First-principles data

a dielectric-dependent hybrid with spin–orbit coupling predicts that the junction between β-Al<sub>0.25</sub>In<sub>0.5</sub>Ga<sub>1.25</sub>O<sub>3</sub> and β-Ga<sub>2</sub>O<sub>3</sub> grown on β-In<sub>0.25</sub>Ga<sub>1.75</sub>O<sub>3</sub>(−201) (remark: this method failed a lab check: barrier for holes) has a valence band discontinuity ΔE<sub>v</sub> (positive if higher in β-Al<sub>0.25</sub>In<sub>0.5</sub>Ga<sub>1.25</sub>O<sub>3</sub>) of 0.256 eV.